First-principles data

| Formula | Space group | Functional | Volume [Å³/atom] |
|---|---|---|---|
| Cd1 Na1 Rb1 S2 | I-4m2, #119 | TPSS | 27.7 |